DFT results

At the r2SCAN level, corundum-type rhodium(III) oxide shows a bulk modulus B_0 of 251 GPa.
At the r2SCAN level, Al2CdP4Si (I-42m) shows a bulk modulus B_0 of 87 GPa.
According to r²SCAN+rVV10, NiRhSe4 (P2/m) has a bulk modulus B_0 of 66 GPa.
At the MACE-MPA-0 (machine-learned potential) level, Al2CInNO (R-3m) shows a bulk modulus B_0 of 174 GPa.
According to PBEsol, AlNiRuTi (F-43m) has a bulk modulus B_0 of 203 GPa.
At the r²SCAN+U level, IrLi3Mg2Ni2O8 (Cmm2) shows a bulk modulus B_0 of 141 GPa.
At the r2SCAN level, Cr5KSe8 (C2/m) shows a bulk modulus B_0 of 51 GPa.
According to r2SCAN, CoGa5Sc (P4/mmm) has a bulk modulus B_0 of 105 GPa.
According to r²SCAN+rVV10, Y4GeS3 (R-3m) has a bulk modulus B_0 of 87 GPa.
According to r2SCAN, RuIrPdPt (P4mm) has a bulk modulus B_0 of 279 GPa.
According to r2SCAN, BaIn3Ni (I4mm) has a bulk modulus B_0 of 54 GPa.
At the HSE06 level, Ga2ZnZr (P4/mmm) shows a bulk modulus B_0 of 109 GPa.
At the r2SCAN level, FeIr2 (I4/mmm) shows a bulk modulus B_0 of 278 GPa.
At the MACE-MPA-0 (machine-learned potential) level, NiRu7 (Pmmm) shows a bulk modulus B_0 of 292 GPa.
According to r2SCAN, K3Ta(O2)4 (I-42m) has a bulk modulus B_0 of 38 GPa.
At the r2SCAN level, FO3STl (Pnma) shows a bulk modulus B_0 of 24 GPa.